{"formula": "monoclinic BaW₂TeO₉", "sg": "P2₁", "case": "oxygen vacancy (V(O)), 2a position (0.21, 0.68, 0.06), optimal growth conditions for forming this defect", "xc": "r²SCAN with HSE06 band edges", "remark": "further charges may be stable", "formation energy (charge +2, Fermi level at VBM) [eV]": -4.26, "formation energy (charge 0, Fermi level at VBM) [eV]": 2.29}
{"formula": "hexagonal CdSe", "case": "interstitial hydrogen atom (Hᵢ), in the growth limit that most favours this defect", "xc": "r²SCAN+rVV10 with HSE06 band edges", "remark": "further charges may be stable", "formation energy (charge +1, Fermi level at VBM) [eV]": 0.68, "formation energy (charge -1, Fermi level at VBM) [eV]": 3.74}
{"formula": "tetragonal AgCuCdSiTe₄", "sg": "I-4", "case": "antisite silver on the cadmium sublattice (Ag(Cd)), in the growth limit that most favours this defect", "xc": "r²SCAN+rVV10 with HSE06 band edges", "formation energy (charge 0, Fermi level at VBM) [eV]": 0.42, "formation energy (charge -1, Fermi level at VBM) [eV]": 0.46}
{"formula": "monoclinic ordered In₀.₂₅Ga₀.₇₅N", "sg": "Cm", "case": "gallium vacancy (V(Ga)), 2a position, fractional coordinates 0.75, 0, 0.09, equilibrated with the crystal's decomposition phases", "xc": "r²SCAN with HSE06 band edges", "remark": "further charges may be stable", "formation energy (charge +3, Fermi level at VBM) [eV]": 3.97, "formation energy (charge +2, Fermi level at VBM) [eV]": 4.21, "formation energy (charge +1, Fermi level at VBM) [eV]": 4.82, "formation energy (charge -1, Fermi level at VBM) [eV]": 7.12, "formation energy (charge -2, Fermi level at VBM) [eV]": 8.75, "formation energy (charge -3, Fermi level at VBM) [eV]": 10.83}